| compound | space group | system | functional | remark | net spin moment [μ_B/atom] |
|---|---|---|---|---|---|
| AgFeMo2O8 | C2/c | - | r2SCAN+rVV10 | - | 0.0 |
| Sc4GeS3 | Pmmm | - | r2SCAN | - | 0.0 |
| MnBeZn2O4 | I-42m | -2.4% uniaxial strain along [110], other dimensions held | PBEsol | - | 0.6 |
| TiCuAl | Amm2 | - | r2SCAN | - | 0.4 |
| VPdAsO | P4/nmm | - | r2SCAN | - | 0.0 |
| K2CrTe3O12 | #12 | - | r2SCAN | - | 0.0 |
| LaTiNbGe2 | #119 | - | r2SCAN | - | 0.0 |
| hexagonal cadmium telluride | - | - | r2SCAN+rVV10 | - | 0.0 |
| Pr3YN4 | #217 | - | r2SCAN | 4f moments left out | 0.0 |
| orthorhombic bixbyite manganese(III) oxide | - | - | vdW-DF2 | - | 0.8 |
| UIrSn2 | #71 | - | LDA | - | 0.6 |
| Pt3AgO | P-3 | - | r2SCAN | the magnetic order is undecided | 0.1 |
| BaIr(PO4)2 | #12 | - | r2SCAN | - | 0.0 |
| TiP | P63/mmc | - | r2SCAN | - | 0.0 |
| Co2Zn2B | #127 | - | r2SCAN | - | 0.0 |
| MnIn2Zr2S6 | #12 | - | r2SCAN | - | 0.0 |
| Cu3Zn2O5 | P2/m | - | r2SCAN | the magnetic order is undecided | 0.1 |
| Ba2MgFeO6 | #225 | - | r2SCAN+U | - | 0.4 |
| CrMn2Ni | Fm-3m | - | PBEsol | doubtful | 1.0 |
| Co5Si | Cmmm | - | PBEsol | - | 0.9 |
| TiPtS3Se | P3m1 | - | rVV10 | - | 0.1 |
| Co5Pd2 | #71 | alternating spin-up and spin-down (110) planes | r2SCAN | - | 0.0 |
| ZrTi2Ge | Cmcm | - | r2SCAN | - | 0.0 |
| La2FeAlO6 | #225 | - | r2SCAN+rVV10 | doubtful: the run may have ended in a false, metastable or unconverged electronic or spin state | 0.2 |
| V3BO6 | #62 | - | r2SCAN+U | - | 0.6 |
| TiMnPtZn | #119 | - | AM05 | - | 0.0 |
| YCo2Cu3 | #65 | - | r2SCAN | - | 0.0 |
| silicon arsenide (SiAs) | #194 | - | r2SCAN+rVV10 | - | 0.0 |
| CsCuAlF6 | #5 | fixed CsAgAlF6 cell | v2-sregTM | - | 0.1 |
| Sr8Ta15SbO48 | #1 | - | r2SCANh | - | 0.0 |
| Ba7Ca8ZnO16 | Pm | - | r2SCAN0 | - | 0.0 |
| AuGeNbO5 | #143 | - | r2SCAN | - | 0.0 |